Task: estimate the PBEsol result for Mn$_2$FeS$_3$ (P4/nmm).
Answer: magnetic moment 0.00 Bohr magnetons per atom

Task: estimate the rMS-RPBEl result for GdNdO$_2$ (R$\bar{3}$m).
Answer: magnetic moment 2.63 Bohr magnetons per atom

Q: What does LDA give for Na$_2$NiCl$_5$ (I4mm) (remark: doubtful: it relaxed to a cell whose proportions differ from the given one's by over 8%)?
A: The magnetic moment is 0.12 Bohr magnetons per atom.

Task: estimate the SOGGA result for HfMnIr$_2$Co$_2$Al$_2$ (P$\bar{4}$m2).
Answer: magnetic moment 0.62 Bohr magnetons per atom

Task: estimate the r²SCAN+rVV10 result for Pb31TcSe32 (I4/mmm).
Answer: magnetic moment 0.00 Bohr magnetons per atom

Q: What does HSE06+D3 give for TlIn$_2$(OH)F$_8$·H$_2$O (P2$_1$/m)?
A: The magnetic moment is 0.00 Bohr magnetons per atom.

Task: estimate the revPBE result for Fe$_2$BP$_3$O$_{12}$ (P6$_3$/m) (remark: in its own antiferromagnetic order).
Answer: magnetic moment 0.00 Bohr magnetons per atom

Task: estimate the r²SCAN+rVV10 result for BaSc$_2$Se$_4$ (Cmcm).
Answer: magnetic moment 0.00 Bohr magnetons per atom

Q: What does r²SCAN give for KNpF$_6$ (Fm$\bar{3}$m)?
A: The magnetic moment is 0.25 Bohr magnetons per atom.

Task: estimate the r²SCAN result for GdMoO$_5$ (P2$_1$/c).
Answer: magnetic moment 0.00 Bohr magnetons per atom

Q: What does r²SCAN+U give for Li2ZnMnCl6 (R3)?
A: The magnetic moment is 0.00 Bohr magnetons per atom.

Task: estimate the WC result for Ni5Ge (P-1).
Answer: magnetic moment 0.00 Bohr magnetons per atom

Q: What does r²SCAN give for Li3Ti5O8 (C2)?
A: The magnetic moment is 0.00 Bohr magnetons per atom.

Q: What does r²SCAN+U give for Sr$_2$VF$_7$ (P2$_1$/c)?
A: The magnetic moment is 0.20 Bohr magnetons per atom.

Task: estimate the HSE06 result for Gd$_2$Co$_2$B$_3$C (P1).
Answer: magnetic moment 2.08 Bohr magnetons per atom

Task: estimate the r²SCAN result for MgRu$_2$O$_6$ (P321).
Answer: magnetic moment 0.00 Bohr magnetons per atom

Task: estimate the r²SCAN+rVV10 result for C$_{12}$H$_{12}$CuN$_2$O$_6$S (C2/c).
Answer: magnetic moment 0.03 Bohr magnetons per atom

Q: What does r²SCAN+rVV10 give for CoGeMo$_2$Se$_6$ (P$\bar{3}$m1)?
A: The magnetic moment is 0.00 Bohr magnetons per atom.

Task: estimate the r²SCAN result for MgTiO$_2$ (R$\bar{3}$m).
Answer: magnetic moment 0.00 Bohr magnetons per atom

Task: estimate the r²SCAN result for FeRhPd$_6$ (Fm$\bar{3}$m).
Answer: magnetic moment 0.86 Bohr magnetons per atom

Q: What does r²SCAN give for Sc$_2$WFe$_3$ (P6$_3$/mmc)?
A: The magnetic moment is 0.00 Bohr magnetons per atom.

Q: What does r²SCAN give for K$_2$AcRu$_2$O$_7$ (I4/mmm)?
A: The magnetic moment is 0.00 Bohr magnetons per atom.

Task: estimate the PBEsol result for VPd$_5$Te (P4/mmm).
Answer: magnetic moment 0.00 Bohr magnetons per atom

Task: estimate the r²SCAN+rVV10 result for Cs$_2$HfO$_3$ (Cmcm).
Answer: magnetic moment 0.00 Bohr magnetons per atom

Task: estimate the r²SCAN result for Ti3NTe (Cmcm).
Answer: magnetic moment 0.07 Bohr magnetons per atom

Task: estimate the MN15-L result for WTi$_2$O$_6$ (C2).
Answer: magnetic moment 0.22 Bohr magnetons per atom

Q: What does r²SCAN give for RuAsP (P2$_1$/c)?
A: The magnetic moment is 0.00 Bohr magnetons per atom.

Q: What does r²SCAN+rVV10 give for Ba$_2$BiFeS$_5$ (Pnma)?
A: The magnetic moment is 0.00 Bohr magnetons per atom.

Task: estimate the r²SCAN result for LuCo$_3$B$_2$ (P6/mmm).
Answer: magnetic moment 0.05 Bohr magnetons per atom

Task: estimate the r²SCAN+U result for FeAuF6 (R-3).
Answer: magnetic moment 0.38 Bohr magnetons per atom

Task: estimate the r²SCAN result for CoNi$_2$OsRhPt$_4$ (I4mm) (remark: the magnetic order is undecided).
Answer: magnetic moment 0.00 Bohr magnetons per atom

Q: What does r²SCAN give for Sr$_3$CuNb$_2$O$_9$ (C2/m)?
A: The magnetic moment is 0.00 Bohr magnetons per atom.